Formula & Symmetry & Theory & Result \\
\hline
KNaSe & Pnma & r²SCAN+rVV10 & unit cell volume (Z = 4) 328.6 Å³ \\
VO₂ (vanadium dioxide) & I4/m & r2SCAN meta-GGA & unit cell volume 285.4 Å³; number of formula units Z 8 \\
SrBaSSe & R3m & PET-OMat-S (machine-learned potential) & unit cell volume (hexagonal axes) 389.2 Å³; number of atoms in the cell 12 \\
SrPt₄Ga₂ & P4₂/mnm & MACE-MPA-0 (machine-learned potential) & unit cell volume 253.8 Å³; number of atoms in the cell 14; volume per atom 18.13 Å³ \\
LaAlO₃ (lanthanum aluminate) & Imma & HSE06 hybrid DFT & unit cell volume 216.6 Å³; number of formula units Z 4; volume per atom 10.83 Å³ \\
Al₃GaAs₄ & Cm & MACE-MPA-0 (machine-learned potential) & unit cell volume 377.4 Å³; number of formula units Z 2 \\
Ag₄Se₃S & Pm & PET-OMat-S (machine-learned potential) & unit cell volume 177.5 Å³; number of atoms in the cell 8; volume per atom 22.18 Å³ \\
TaNbRh₆Co₆Al₂ & Imm2 & r²SCAN+rVV10 & unit cell volume 407.1 Å³; number of atoms in the cell 32 \\
Rb3NdTm2Se6 & C2/m & r²SCAN+rVV10 & unit cell volume 724.6 Å³; number of atoms in the cell 24 \\
CuGaI₂Br₂ & C2/m & PBE+D3(BJ) & unit cell volume 331.8 Å³; number of formula units Z 2; volume per atom 27.65 Å³ \\
Ba₂Cu₂Cd₂S₅ & C2/m & SG4 & unit cell volume (Z = 2) 482.4 Å³ \\
Ag3PdBr8 & R-3m & r²SCAN+rVV10 & unit cell volume (hexagonal axes, 36 atoms) 966.6 Å³ \\
CoNbGe₂ & P4/nmm & MACE-MPA-0 (machine-learned potential) & unit cell volume 119.8 Å³; number of formula units Z 2 \\
Hf₄Mn & I4/m & r2SCAN meta-GGA & unit cell volume (10 atoms) 196.8 Å³ \\
TaCo₃ & P6₃/mmc & EAM (force field) & unit cell volume 97.82 Å³; number of formula units Z 2 \\
Sr₂AuZn₃ & Imm2 & WC & unit cell volume 286.2 Å³; number of formula units Z 2; volume per atom 23.85 Å³ \\
cubic perovskite strontium chromite & Pm3̄m & r2SCAN meta-GGA & unit cell volume 55.35 Å³; number of atoms in the cell 5 \\
Ru₂RhNi & P3m1 & DFT (PBE) & unit cell volume (4 atoms) 53.36 Å³ \\
CaLaPdCu & Amm2 & r2SCAN meta-GGA & unit cell volume 196.2 Å³; number of formula units Z 2 \\
TiPtS₂Se₂ & Pm & rev-vdW-DF2 & unit cell volume (Z = 2) 247.2 Å³; volume per atom 20.60 Å³ \\
BiSbTe₃ & C2/m & PET-OMat-S+D3(BJ) (machine-learned potential) & unit cell volume (Z = 4) 660.7 Å³ \\
ZnHg₄Se₂Te₃ & I4̄m2 & Stillinger-Weber (force field) & unit cell volume 606.5 Å³; number of formula units Z 2 \\
Pb₅SSeTe₃ & I4mm & DFT-LDA & unit cell volume 594.3 Å³; number of atoms in the cell 20; volume per atom 29.72 Å³ \\
KRhO₂ & P3̄m1 & HSE06 hybrid DFT & unit cell volume 50.96 Å³; number of formula units Z 1; volume per atom 12.74 Å³ \\